Calculated properties

Q: What does DFT-r2SCAN give for orthorhombic Li5BiO (Cmme, No. 67)?
A: The net moment m per formula unit is 0.00 Bohr magnetons.